Calculations on CaK₂I₄ (space group C2/m) (using the CaTl₂I₄ cell parameters) with hybrid DFT (HSE06) yield a calculated smallest direct gap of 4.661 eV.

Calculations on Sc₂Si₄O₁₁ (space group P1̄) (-1.6% uniaxial deformation along [100]) with HSE06+D3(BJ) yield a calculated smallest direct gap of 5.957 eV.

Calculations on HfTi3S8 (space group R-3m) with HSE06+D3(BJ) yield a calculated smallest direct gap of 0.775 eV.

With DD-RSH-CAM, we obtain for ordered Ga₀.₅Al₀.₅N (space group Pmmn) a calculated smallest direct gap of 4.315 eV.

With optB86b-vdW, we obtain for K₃InBr₄ (space group I4/mmm) (+2.4% equibiaxial strain in (001)) a calculated smallest direct gap of 2.611 eV.

With hybrid DFT (HSE06), we obtain for an InAl₂NAs₂(010) slab (space group Cm) (d_slab = 7.5 Å) a calculated smallest direct gap of 1.819 eV.

With rSCAN, we obtain for NaH₂N (space group P4̄2₁m) a calculated smallest direct gap of 3.050 eV.

Calculations on InGaSTe (space group Pm) ((001) biaxial strain, ε_∥ = +2%, ε_⊥ = 0) with hybrid DFT (HSE06) yield a calculated smallest direct gap of 1.780 eV.

Calculations on Zn2GaPN4 (space group I-4) with optPBE-vdW yield a calculated smallest direct gap of 2.783 eV.

With hybrid DFT (HSE06), we obtain for CaIn₂PbBr₆ (space group R3) a calculated smallest direct gap of 3.837 eV.

With hybrid DFT (HSE06), we obtain for wurtzite-stannite Cu₂CdSiS₄ (+1.5% equibiaxial strain in (010)) a calculated smallest direct gap of 2.252 eV, an energy relative to the unstrained cell of 3.459 meV/atom and a mean in-plane stress, positive in tension of 1.937 GPa. In the lab, unstrained Cu2CdSiS4 (orthorhombic, Pmn21) shows a band gap of 2.45 eV.

With r²SCANh, we obtain for CdBeSe₂ (space group I4̄2d) (using the MgBeSe₂ cell parameters) a calculated smallest direct gap of 3.075 eV.

With r²SCAN+D3(BJ)-ATM, we obtain for YInGa₂N₄ (space group I4̄) a calculated smallest direct gap of 1.941 eV.

With hybrid DFT (HSE06), we obtain for Pb2Sn2S3Te (space group P-1) a calculated smallest direct gap of 0.351 eV.

With HSE06@PBE, we obtain for rock salt SrO (pressure: 4 GPa) a calculated smallest direct gap of 5.047 eV. When SrO (NaCl structure, Fm-3m) at ambient pressure is measured, the smallest direct gap is 5.79 eV (2 K, at X).

With hybrid DFT (HSE06), we obtain for a TiWN₂(112̄0) slab (space group P3m1) (d_slab = 4.6 Å) (remark: doubtful) a calculated smallest direct gap of 0.327 eV.